{"formula": "Zr2Se3", "sg": "C2/c", "xc": "r2SCAN", "theoretical density [g/cc]": 6.02, "energy relative to the most stable decomposition products [meV/atom]": 49, "cohesive energy per atom [eV per atom]": 5.33, "density of states at the Fermi level [per eV per atom]": 0.45}
{"formula": "Ta2ReNi2", "sg": "I4/mmm", "xc": "PBE", "theoretical density [g/cc]": 15.21, "cohesive energy per atom [eV per atom]": 7.08, "density of states at the Fermi level [per eV per atom]": 0.50}
{"formula": "Hf5Re4Cu", "sg": "P4/nmm", "xc": "r2SCAN", "theoretical density [g/cc]": 16.34, "cohesive energy per atom [eV per atom]": 6.91, "density of states at the Fermi level [per eV per atom]": 0.66}
{"formula": "K2AgCl3", "sg": "P63/mmc", "xc": "r2SCAN+rVV10", "theoretical density [g/cc]": 2.79, "energy relative to the most stable decomposition products [meV/atom]": 92, "cohesive energy per atom [eV per atom]": 3.15}
{"formula": "Pb3Sb4O13", "sg": "R3m", "xc": "r2SCAN", "theoretical density [g/cc]": 7.59, "energy relative to the most stable decomposition products [meV/atom]": 9, "cohesive energy per atom [eV per atom]": 4.30}
{"formula": "Si2O3(OH)2", "sg": "Ccc2", "xc": "r2SCAN", "theoretical density [g/cc]": 1.83, "energy relative to the most stable decomposition products [meV/atom]": 34, "cohesive energy per atom [eV per atom]": 5.46, "measured": "Si2O3(OH)2 (monoclinic, P2/c): density 2060 kg/m³"}
{"formula": "silver tetrachlorogallate (AgGaCl4)", "sg": "P-42c", "xc": "r2SCAN+D4", "theoretical density [g/cc]": 3.14}
{"formula": "NH4In2I3", "sg": "P3m1", "xc": "rev-vdW-DF2", "theoretical density [g/cc]": 4.63}
{"formula": "nickel iodide (NiI2)", "sg": "Fd-3m", "xc": "r2SCAN+rVV10", "theoretical density [g/cc]": 5.99, "energy relative to the most stable decomposition products [meV/atom]": -177, "cohesive energy per atom [eV per atom]": 2.94, "measured": "NiI2 (R-3m): cohesive energy 2.48 eV per atom (heats of formation); NiI2 (hexagonal, R-3m): density 5.83 g/cm³"}
{"formula": "LiMnAs", "sg": "P4/nmm", "xc": "PBE", "theoretical density [g/cc]": 4.32, "energy relative to the most stable decomposition products [meV/atom]": -4, "cohesive energy per atom [eV per atom]": 3.27, "measured": "density 4.02 g/cm³ (LiMnP type, measured density)"}
{"formula": "EuYF5", "sg": "P4/nbm", "xc": "r2SCAN", "theoretical density [g/cc]": 6.10, "energy relative to the most stable decomposition products [meV/atom]": 12, "cohesive energy per atom [eV per atom]": 5.84}
{"formula": "MgAlSi", "sg": "Pnma", "xc": "r2SCAN", "theoretical density [g/cc]": 2.51, "energy relative to the most stable decomposition products [meV/atom]": 77, "cohesive energy per atom [eV per atom]": 3.35, "density of states at the Fermi level [per eV per atom]": 0.24}
{"formula": "Ni2Sc9Te8", "sg": "P-3m1", "xc": "r2SCAN", "theoretical density [g/cc]": 5.65, "energy relative to the most stable decomposition products [meV/atom]": 30, "cohesive energy per atom [eV per atom]": 4.53, "density of states at the Fermi level [per eV per atom]": 0.81}
{"formula": "SrLaCuO4", "sg": "I4mm", "xc": "r2SCAN", "theoretical density [g/cc]": 6.41, "cohesive energy per atom [eV per atom]": 5.50}
{"formula": "GaMoO(AsO4)2", "sg": "P4cc", "xc": "r2SCAN+U", "theoretical density [g/cc]": 4.21}
{"formula": "CuGaGeTe4", "sg": "I-4", "xc": "r2SCAN+rVV10", "theoretical density [g/cc]": 5.87, "energy relative to the most stable decomposition products [meV/atom]": -6, "cohesive energy per atom [eV per atom]": 3.24}